Simulation summary

compound  symmetry  case  functional  remark  result
Mo$_{2}$As$_{2}$P  Imm2, orthorhombic  ordered, space group Imm2, 10% unlike pairs  GGA-PBEsol  -  heat of formation -0.3 eV atom⁻¹
Ca$_{3}$Mg$_{7}$Pt$_{4}$  C2/m, monoclinic  -  r2SCAN meta-GGA  -  bare conduction-electron plasma energy E$_{p}$ 3.93 eV; minimum unscreened plasma energy over polarizations 3.46 eV; ħω of the lowest plasmon 9.88 eV; −ε$_{1}$/ε$_{2}$ at 633 nm 0.89; solar absorptance α$_{s}$ (opaque) 30 %; visible transmittance T$_{vis}$ at a film thickness of 10 nm 33 %
Zr$_{4}$Ir$_{4}$Si$_{3}$Ge  Pm, monoclinic  uniaxially strained by -3% along [100]  GGA-PBEsol  -  average volume per atom 16 Å3/atom
ZnCr$_{2}$O$_{7}$  P2$_{1}$, monoclinic  -  r2SCAN meta-GGA  -  wavenumber of the most intense infrared band 778 cm^-1; integrated IR intensity (strongest peak) 2057 km/mol; ΣI_IR 6292 km/mol; highest LO frequency of the IR-active modes 1085 cm^-1
ScMg2Sn2  Cmcm  -  r2SCAN meta-GGA  -  stiffness coefficient c$_{44}$ 39.2 GPa; stiffness coefficient c$_{55}$ 52.7 GPa; stiffness coefficient c$_{66}$ 41.2 GPa
C$_{12}$H$_{16}$O$_{2}$  P2$_{1}$/c, monoclinic  -  r²SCAN+rVV10  -  electron effective mass m* 3.20 m₀
BaSe (100)/BaMg$_{2}$Sb$_{2}$ (10$\bar{1}$1) stack  -  -  r²SCAN+rVV10  -  work of separation per unit area 0.72 J/m^2; shortest interfacial contact distance 2.68 angstrom; interface dipole (ID) -0.76 eV
CoSi$_{2}$ (111)/Zn$_{2}$SnO$_{4}$ (001) [spinel (100)] stack  -  -  r²SCAN+rVV10  -  shortest interfacial contact distance 1.64 angstrom; interface dipole (ID) 0.951 eV
diamond-cubic Si  -  interstitial zinc (Zn$_{i}$) diffusion, q=+2  CCSD(T) embedded in RPA+  -  migration energy E$_{m}$ for 3D transport 0.44 eV
CrCo$_{3}$Ir$_{12}$  P4/mmm, tetragonal  -  r2SCAN meta-GGA  -  unsigned on-site spin magnetic moment (Cr, w/ SOC) 2.28 μ_B; unsigned on-site spin magnetic moment (Co, w/ SOC) 1.91 μ_B; net μ$_{spin}$ (SOC) 1.36 μB per formula unit
Sr2CrO3Cl  P4/nmm  -  HSE06 hybrid DFT  -  computed minimum direct energy gap 3.92 eV
KNaPb$_{2}$As$_{2}$  P3m1, trigonal  -  r²SCAN+rVV10 shifted to the HSE06 gap  -  ordinary-ray index of refraction at a wavelength of 589 nm 4.68; refractive index along the c axis at 589 nm 3.52
BaAg2GeSe3S  Cm  -  r²SCAN+rVV10  -  Ge–S nearest-neighbor distance 2.22 angstrom; Ge–Se nearest-neighbor distance 2.35 angstrom; Ag–S nearest-neighbor distance 2.59 angstrom; Ba–S nearest-neighbor distance 3.31 angstrom
MnSbSe$_{2}$  P2$_{1}$/m, monoclinic  -  r²SCAN+rVV10  -  density of states at the Fermi energy including spin-orbit interaction 0.32 per eV per atom
Hg$_{3}$Ga$_{3}$Te$_{2}$SeI$_{3}$  P31m, trigonal  -  rVV10  -  minimum optical phonon frequency ω$_{min}$ at the Γ point (imaginary modes negative) 25.15 cm^-1
(O$_{2}$)ZrF$_{5}$  Cmmm, orthorhombic  -  HSE06 hybrid DFT  -  highest O on-site moment magnitude within atom-centered spheres 0.30 μ_B
Ba$_{2}$MgBi$_{2}$  Cmc2$_{1}$, orthorhombic  substitutional lithium impurity at the magnesium site  r²SCAN+rVV10 with HSE06 band edges  -  acceptor ionization energy (0/−1) 0.02 eV; (0/−1) level's depth below the conduction band minimum 0.93 eV
KVSbI$_{6}$  P312, trigonal  -  r²SCAN+U+rVV10 shifted to the HSE06 gap  -  ordinary-ray index of refraction at a wavelength of 589 nm 2.53; refractive index along the c axis at 589 nm 2.39
TaNb$_{2}$Pd  Cmmm, orthorhombic  -  r2SCAN meta-GGA  -  R at λ = 450 nm 56 %; R at λ = 550 nm 63 %; R at λ = 633 nm 67 %; R at λ = 650 nm 66 %
vacancy-ordered double perovskite rubidium hexachloroplatinate  Fm-3m  -  HSE06 hybrid DFT  -  computed bandgap energy 3.4 eV
Al$_{5}$P$_{4}$Sb  I$\bar{4}$m2, tetragonal  -  GGA-PBEsol  -  direction-averaged hole mass m$_{h}$ (harmonic mean) 0.376 m₀; VRH shear modulus G 40.88 GPa; Hill Young's modulus E$_{H}$ 104.5 GPa; elastic stiffness c11 143.0 GPa; elastic stiffness c12 34.34 GPa
Ca$_{3}$SnTe$_{4}$(100) surface  I4/mmm, tetragonal  -  r²SCAN+rVV10  -  specific surface energy 0.4 J/m^2
MnPd$_{2}$Zn  I4/mmm, tetragonal  -  r2SCAN meta-GGA  -  Mn–Pd nearest-neighbor distance 2.67 angstrom; Pd–Zn nearest-neighbor distance 2.67 angstrom
K2InH5  P4/mmm  -  HSE06 hybrid DFT  -  bulk modulus 17 GPa
TaP  I4$_{1}$md, tetragonal  electron carriers  HSE06 with spin–orbit coupling  -  absolute Seebeck coefficient S(T = 300 K) at doping level N = 1e+18 cm⁻³ -2 μV/K; absolute Seebeck coefficient S(T = 300 K) at doping level N = 1e+19 cm⁻³ -11 μV/K; absolute Seebeck coefficient S(T = 300 K) at doping level N = 1e+20 cm⁻³ -71 μV/K; absolute Seebeck coefficient S(T = 300 K) at doping level N = 1e+21 cm⁻³ -53 μV/K
VOBr$_{2}$  Immm, orthorhombic  alternating spin-up and spin-down (001) planes  DFT-LDA  -  magnetic moment 0.0 μ_B/atom
VOs  Pm$\bar{3}$m, cubic  -  r2SCAN meta-GGA  -  magnetic moment 0.4 μ_B/atom
La$_{11}$V$_{4}$O$_{26}$  P$\bar{1}$, triclinic  -  r²SCAN+U  -  hydrostatic bulk modulus 92.4 GPa
ReTeS  F$\bar{4}$3m, cubic  -  r²SCAN+rVV10  -  magnetic moment 0.0 μ_B/atom
BaSr3F8  Pm-3m  -  r2SCAN meta-GGA  without LO-TO splitting  maximum zone-center phonon frequency (no LO-TO splitting) 357 cm^-1
Ca$_{5}$Au$_{4}$Ga  P4/mmm, tetragonal  -  r2SCAN meta-GGA  -  imaginary part of the dielectric constant due to interband transitions at 0.5 eV 57; imaginary part of the dielectric constant due to interband transitions at 0.75 eV 29; imaginary part of the dielectric constant due to interband transitions at 1 eV 12; imaginary part of the dielectric constant due to interband transitions at 1.25 eV 6.3; imaginary part of the dielectric constant due to interband transitions at 1.5 eV 4.9; imaginary part of the dielectric constant due to interband transitions at 2 eV 4.1
Sr2Cr2O5N  P4/mmm  -  r2SCAN meta-GGA  -  average chromium spin moment with its induced spin polarisation included 1.41 μ_B